Calculated properties

r²SCAN run on Ni5Si (space group P-62m), (10-10) surface, 11.0 Å film finished: mean distance to the nearest neighbour = 2.389 Å, distance between the film's outermost nuclei = 9.642 Å, shortest distance between two atoms = 2.348 Å
HSE06+D3 run on MgSnO₂ (space group I4mm, #107), (100) in-plane biaxial strain of +1%, no out-of-plane cell relaxation finished: mean distance to the nearest neighbour = 2.055 Å, shortest distance from O to its first shell of neighbours = 2.018 Å, longest distance from O to its first shell of neighbours = 2.161 Å